Task: estimate the PBEsol result for InGa5As5Sb (P3m1).
Answer: unit cell volume 294.6 Å³ and number of formula units Z 1

Q: What does PBE give for CuAu-ordered Ga2PAs?
A: The cell volume (4 atoms) is 88.87 Å³.

Q: What does PBEsol give for CrCo (R-3m)?
A: The cell volume V (hexagonal axes) is 63.55 Å³ and the number of atoms in the cell is 6.

Task: estimate the r2SCAN+rVV10 result for Cs3Y2PuTe6 (C2/m).
Answer: volume of the conventional unit cell 949.0 Å³ and number of formula units Z 2

Q: What does PBEsol give for orthorhombic CsMg3ZnPAs2 (#25)?
A: The volume of the unit cell is 197.1 Å³ and the number of formula units Z is 1.

Q: What does r2SCAN-L give for trigonal FeCu3Si6N6 (#162)?
A: The cell volume V (Z = 1) is 317.4 Å³ and the volume per atom is 19.84 Å³.

Task: estimate the PET-OMat-S (machine-learned potential) result for monoclinic MnFeIr4Ga8 (#12).
Answer: unit cell volume 429.4 Å³ and number of atoms in the cell 28

Task: estimate the MACE-MPA-0 (machine-learned potential) result for K8TiPbO8 (P1).
Answer: cell volume (18 atoms) 373.5 Å³

Q: What does r2SCAN+rVV10 give for alpha-BiBr (#12)?
A: The unit cell volume (32 atoms) is 1109 Å³.

Q: What does LDA give for hexagonal AlCu (#187)?
A: The volume of the conventional unit cell is 25.57 Å³ and the number of atoms in the cell is 2.

Q: What does r2SCAN give for NaNi4S2 (Cmmm)?
A: The cell volume (Z = 2) is 200.1 Å³.

Task: estimate the r2SCAN+rVV10 result for monoclinic Ni2V2O7 (#14).
Answer: unit-cell volume (Z = 4) 485.3 Å³

Task: estimate the r2SCAN+rVV10 result for orthorhombic CaHOF (#31).
Answer: unit cell volume (8 atoms) 95.79 Å³

Q: What does r2SCAN give for orthorhombic ZnIn (#63)?
A: The unit cell volume is 166.2 Å³ and the number of atoms in the cell is 8.

Q: What does PBE give for cubic Cs4S (#221)?
A: The unit cell volume is 360.1 Å³, the number of formula units Z is 1 and the volume per atom is 72.01 Å³.

Q: What does r2SCAN+rVV10 give for hexagonal Cu4Sn3Sb (#187)?
A: The volume of the conventional unit cell is 148.1 Å³ and the number of atoms in the cell is 8.

Q: What does SCAN give for cubic TlF (#225)?
A: The cell volume V is 169.8 Å³ and the number of formula units Z is 4.

Task: estimate the PET-OMat-S (machine-learned potential) result for ScVP2O8 (C2/m).
Answer: volume of the unit cell (24 atoms) 281.4 Å³ and volume per atom 11.73 Å³

Q: What does WC give for hexagonal ZrN (#194)?
A: The unit cell volume (4 atoms) is 47.03 Å³ and the volume per atom is 11.76 Å³.

Task: estimate the r2SCAN+rVV10 result for rhombohedral Cs2HBr (#166).
Answer: conventional cell volume (hexagonal axes, 12 atoms) 466.8 Å³

Q: What does PBEsol give for cubic InAlTe3 (#221)?
A: The volume of the unit cell is 150.2 Å³ and the number of formula units Z is 1.

Task: estimate the SevenNet-l3i5+D3(BJ) (machine-learned potential) result for NbRhSn half-Heusler.
Answer: cell volume V 233.9 Å³ and number of formula units Z 4

Q: What does r2SCAN give for orthorhombic RhPt2Zn8 (#71)?
A: The unit-cell volume (22 atoms) is 315.9 Å³ and the volume per atom is 14.36 Å³.

Q: What does r2SCAN give for hexagonal SrNi3Ga2 (#191)?
A: The volume of the unit cell is 93.72 Å³ and the number of formula units Z is 1.

Q: What does LDA give for CaIn (I4/mmm)?
A: The unit cell volume is 416.9 Å³, the number of atoms in the cell is 16 and the volume per atom is 26.06 Å³.

Task: estimate the PBEsol result for B2AlN3 (P3m1).
Answer: volume of the conventional unit cell (12 atoms) 88.46 Å³

Task: estimate the r2SCAN+rVV10 result for orthorhombic YBiCoS5 (#67).
Answer: volume of the unit cell 714.2 Å³, number of formula units Z 4 and volume per atom 22.32 Å³

Q: What does r2SCAN give for tetragonal La2Ir4CuSb3 (#115)?
A: The volume of the conventional unit cell (10 atoms) is 207.4 Å³.

Task: estimate the PET-MAD-S 1.6 (machine-learned potential) result for Rh7Sn3 (C2/m).
Answer: conventional cell volume (20 atoms) 308.8 Å³

Q: What does r2SCAN+rVV10 give for cubic HgCd3Te4 (#215)?
A: The unit cell volume is 277.0 Å³ and the number of formula units Z is 1.

Q: What does r2SCAN give for cubic Dy6Ni16Be7 (#225)?
A: The volume of the unit cell (Z = 4) is 1508 Å³.

Q: What does SevenNet-l3i5+D3(BJ) (machine-learned potential) give for CaSbO3 (R-3)?
A: The conventional cell volume (hexagonal axes) is 411.3 Å³ and the number of atoms in the cell is 30.